Calculated properties

When Bi3AsS6 in Cmc21 is calculated with r2SCAN+SOC (remark: The undoped crystal's own electrons and holes change the coefficient by 10 μV/K or more up to 10¹⁸ per cm³ at 900 K, and the second set's often at heavier doping and lower temperature too. Those values hang on the gap, and on giving electrons and holes the same relaxation time. r2SCAN usually makes a gap too narrow. HSE06 gives these bands a gap of 1.38 eV), the undoped Seebeck coefficient with scattering by density of states (600 K) is -168 μV/K and the undoped Seebeck coefficient with scattering by density of states (900 K) is -110 μV/K.